Simulation summary

Ag<sub>6</sub>MgBr<sub>8</sub> (#225) / r2SCAN+rVV10 shifted to the HSE06 gap / refractive index at long wavelengths: 2.13 / electronic permittivity: 4.55 / refractive index at 589 nm: 2.21 / onset of direct absorption at 1 per μm: 4.17 eV / theoretical onset above band gap: 1.98 eV / onset of direct absorption at 10 per μm: 4.35 eV
AgSiBO<sub>4</sub> (#82) / r2SCAN shifted to the HSE06 gap / refractive index at long wavelengths: 1.69 / electronic permittivity: 2.87 / refractive index at 589 nm: 1.71 / birefringence at long wavelengths: 0.008 / birefringence at 589 nm: 0.008 / Abbe number: 69